Simulation summary

When BaGaAlSe4 (P4/nbm, #125) (T/K = 300) is calculated with r²SCAN+rVV10, the κ-weighted median phonon group velocity for transport along the most conductive direction is 1.6 km s⁻¹ and the τ_median of heat carriers along the axis of largest κ is 10 ps.

We ran GGA-PBEsol on Mg2Y3Li (P4/mmm) and found that its formation enthalpy is -0.02 eV atom⁻¹.